Calculated properties

Task: estimate the Boltzmann equation in r2SCAN+U result for monoclinic InMnRb6O6 in P21, #4 (temperature: 300).
Answer: mean relative phonon linewidth at 300 K (BTE, r2SCAN+U) 5.94 % and wave-like tunneling fraction of the lattice thermal conductivity at 300 K from the Boltzmann transport equation with r2SCAN+U 42.14 %